Computed values

Formula; Space group; Theory; Result
SrAgIn2; R3m; DFT-r2SCAN; "energy above the convex hull 93 meV atom⁻¹; atomisation energy per atom 2.74 eV/atom; density of states at the Fermi energy 0.35 per eV per atom; unrenormalised electronic heat capacity coefficient 3.32 mJ/(mol K²); density ρ 6.14 g/cm³"
intermetallic Ta2NbPt; P42/mmc; DFT-r2SCAN; "energy above the convex hull 0.0 meV atom⁻¹; atomisation energy per atom 7.47 eV/atom; density of states at the Fermi energy 1.19 per eV per atom; unrenormalised electronic heat capacity coefficient 11.20 mJ/(mol K²); density ρ 15.65 g/cm³; formation enthalpy with spin-orbit coupling -0.478 eV/atom"
Hf3NbC4; Pmmm; PET-OMAD-S (machine-learned potential); "lowest optical-branch frequency at the BZ center (negative for an imaginary mode) 129.7 cm^-1; average linear thermal expansion coefficient at 300 K 6.217 ppm/°C; heat-capacity-weighted average of the mode Grüneisen parameters at 300 K 1.740; isobaric heat capacity at 300 K 152.48 J/(mol K); entropy (298.15 K) 157.68 J/(mol K)"
double perovskite Ba2MgTeO6; -; DFT-r2SCAN; "lowest optical-branch frequency at the BZ center (negative for an imaginary mode) 128.4 cm^-1; average linear thermal expansion coefficient at 300 K 10.81 ppm/°C; heat-capacity-weighted average of the mode Grüneisen parameters at 300 K 1.693; isobaric heat capacity at 300 K 201.6 J/(mol K); entropy (298.15 K) 210.9 J/(mol K)"